Crystal & Space group & System & Theory & Remark & Result \\
\hline
IrNi3B2 & - & film, in (100) orientation,, about 11 Å thick ({111} on the underlying cubic axes) & LDA & - & WF 5.1 eV \\
amorphous Si62Ca29Zr9 oxide & - & - & r²SCAN+rVV10 & a learned potential made the glass & mass density 2.792 g/cm3; elastic modulus 68.7 GPa; mean cation coordination number 4.72; mean bond length 1.957 Å; ΔE_form -3.15 eV/atom \\
MgInCu4 & F-43m & - & HSE06 & - & calculated energy gap 0.0 eV \\
K6SrI8 & Fm-3m & - & r²SCAN+rVV10 & - & calculated energy gap 4.7 eV \\